Calculated properties

non-crystalline Al$_{0.62}$Lu$_{0.38}$O$_{1.5}$ was studied in r²SCAN+rVV10 (remark: a learned potential made the glass), where its vibrational entropy at 300 K equals 2.12 k_B per atom and its zero-point energy equals 78.3 meV per atom. Within r²SCAN+rVV10, amorphous Si64Ti25Al11 oxide (remark: a learned potential made the glass) is found to have a vibrational entropy at 300 K of 1.83 k_B per atom and a zero-point energy of 96.1 meV per atom.